Q: What does HSE06 hybrid DFT give for a F substitutional on O (FO) in barium strontium gold oxide BaSr4Au2O8 (space group No. 139)?
A: The (1+/1-) CTL above the VBM is 1.71 eV and the (1+/1-) CTL below the CBM is 1.31 eV.

Task: estimate the r2SCAN meta-GGA result for a pair made of a Mg substitutional on Cu and a Mg substitutional on Cu (MgCu–MgCu) in cuprite (copper(I) oxide) (remark: the host may rearrange around Mg_Cu–Mg_Cu(0)).
Answer: (2+/0) CTL above the VBM -0.17 eV

Q: What does HSE06 hybrid DFT give for a K substitutional on Ba (KBa) in MgCa2BaSi2O8 (space group No. 147) (remark: further charges may be stable)?
A: The (0/1-) CTL above the VBM is 0.79 eV and the (0/1-) CTL below the CBM is 6.15 eV.

Task: estimate the r2SCAN meta-GGA result for a pair made of a N substitutional on O and a Nb substitutional on Sn (NO–NbSn) in rutile stannic oxide (space group No. 136) (remark: N_O–Nb_Sn(+6) may not be converged; the host may rearrange around N_O–Nb_Sn(+6)).
Answer: (6+/1+) CTL above the VBM -0.32 eV

Task: estimate the HSE06 hybrid DFT result for a native O interstitial (O_i) in Ba8Al10O41B12 (space group No. 2).
Answer: (1+/0) CTL above the VBM 0.98 eV, (1+/0) CTL below the CBM 5.27 eV, (0/1-) CTL above the VBM 2.76 eV, (0/1-) CTL below the CBM 3.49 eV, (1-/2-) CTL above the VBM 3.23 eV and (1-/2-) CTL below the CBM 3.02 eV

Q: What does r2SCAN meta-GGA give for a pair made of a Ba substitutional on Hf and a N substitutional on O (BaHf–NO) in baddeleyite-type hafnia (remark: Ba_Hf–N_O(+4) may not be converged; the host may rearrange around Ba_Hf–N_O(+3); the host may rearrange around Ba_Hf–N_O(+4))?
A: The (4+/3+) CTL above the VBM is -0.40 eV.

Q: What does r2SCAN+rVV10 with HSE06 band edges give for a Pb substitutional on Tl (PbTl) in thallium bismuth sulfide (space group No. 166)?
A: The (1+/0) CTL above the VBM is 0.83 eV and the (1+/0) CTL below the CBM is 0.00 eV.

Task: estimate the HSE06 hybrid DFT result for a pair made of a Hf substitutional on Al and a Hf substitutional on Al (HfAl–HfAl) in theta-aluminum oxide.
Answer: (2+/1+) CTL above the VBM 4.73 eV, (2+/1+) CTL below the CBM 1.84 eV, (1+/0) CTL above the VBM 5.22 eV and (1+/0) CTL below the CBM 1.34 eV